Calculated properties

At the hybrid DFT (HSE06) level, Pb2Hg2S3Se (R-3m, no. 166) (remark: doubtful) shows a calculated band gap of 0.31 eV.
According to hybrid DFT (HSE06), BaCaZn2Ge2 (P-3m1, no. 164) has a calculated band gap of 0.00 eV.